First-principles data

| Crystal | Space group | Method | Remark | Result |
|---|---|---|---|---|
| cubic CO2 (carbon dioxide) | Pa-3, no. 205 | vdW-DF2 | - | conventional cell volume 173.1 Å³; number of formula units Z 4 |
| Fe2Ni2PdAs4 | Cm | r2SCAN+rVV10 | - | conventional cell volume 2154 Å³; number of formula units Z 16; volume per atom 14.96 Å³ |
| α-quartz silicon(IV) oxide | P3_221, no. 154 | r²SCAN | - | conventional cell volume 114.1 Å³; number of formula units Z 3 |
| monoclinic ordered MoS1.75Se0.25 | Cm, no. 8 | PBE+D3(BJ) | - | conventional cell volume (24 atoms) 421.5 Å³ |
| rhombohedral Rh2Pt3 | R-3m, no. 166 | r²SCAN | - | conventional cell volume (hexagonal axes) 221.0 Å³; number of formula units Z 3; volume per atom 14.74 Å³ |
| AuCuInGaTe4 | I-4 | optB88-vdW | - | conventional cell volume 508.8 Å³; number of formula units Z 2; volume per atom 31.80 Å³ |
| TiRh | P4/mmm | LDA | - | conventional cell volume 28.12 Å³; number of atoms in the cell 2; volume per atom 14.06 Å³ |
| orthorhombic AlGa3N4 | Amm2, no. 38 | GFN1-xTB (tight binding) | - | conventional cell volume 214.9 Å³; number of formula units Z 2; volume per atom 13.43 Å³ |
| UAl3 | Pm-3m | HSEsol | - | conventional cell volume (Z = 1) 77.44 Å³; volume per atom 19.36 Å³ |
| CsCl-type VMn | - | PBE | - | conventional cell volume 23.68 Å³; number of formula units Z 1 |
| monoclinic ZnCdAs2O7 | Cc, no. 9 | MACE-MPA-0 (machine-learned potential) | - | conventional cell volume 599.4 Å³; number of formula units Z 4; volume per atom 13.62 Å³ |
| hexagonal SrPt2Al9 | P6/mmm, no. 191 | r²SCAN | - | conventional cell volume (Z = 1) 230.5 Å³ |
| tetragonal Au9ZnGa2 | P4/mmm, no. 123 | PBEsol | - | conventional cell volume 201.0 Å³; number of formula units Z 1 |
| pyrophanite (TiMnO3) | R-3, no. 148 | PBEsol | not the ground state | conventional cell volume (hexagonal axes) 316.5 Å³; number of atoms in the cell 30 |
| hexagonal RbIrS2 | P6_3/mmc, no. 194 | PET-OMat-S (machine-learned potential) | - | conventional cell volume 171.9 Å³; number of formula units Z 2 |
| monoclinic Rb2WO2F4 | P2_1/m, no. 11 | r²SCAN | - | conventional cell volume (18 atoms) 301.1 Å³ |
| Sr3Bi2O8 | R-3m | PBEsol | - | conventional cell volume (hexagonal axes) 652.5 Å³; number of atoms in the cell 39 |
| orthorhombic Zn2AsN3 | Cmc2_1, no. 36 | MS-PBEl | - | conventional cell volume 283.7 Å³; number of atoms in the cell 24; volume per atom 11.82 Å³ |
| rhombohedral CaSnSe2 | R-3m, no. 166 | r2SCAN+rVV10 | - | conventional cell volume (hexagonal axes) 321.5 Å³; number of atoms in the cell 12; volume per atom 26.79 Å³ |
| Gd2Co7-type Y2Ni7 | - | r²SCAN | - | conventional cell volume (hexagonal axes) 746.0 Å³; number of atoms in the cell 54; volume per atom 13.81 Å³ |
| tetragonal TiO2 (titanium(IV) oxide) | P4_2/nmc, no. 137 | SCAN | - | conventional cell volume 58.62 Å³; number of formula units Z 2; volume per atom 9.769 Å³ |
| hexagonal Ba9Ga8C48 | P-6m2, no. 187 | r2SCAN+rVV10 | - | conventional cell volume 982.8 Å³; number of formula units Z 1; volume per atom 15.12 Å³ |
| trigonal Rb2Na4Ba6Sr3Te12 | P-3m1, no. 164 | rev-vdW-DF2 | - | conventional cell volume 1062 Å³; number of atoms in the cell 27 |
| NiPtGeSi | Pmn21 | PBEsol | - | conventional cell volume (8 atoms) 113.1 Å³; volume per atom 14.14 Å³ |